First-principles data

DFT-PBEsol run on BGa₂N₂Sb (Cm) finished: mean distance from the B site to its 3 nearest neighbours = 1.552 Å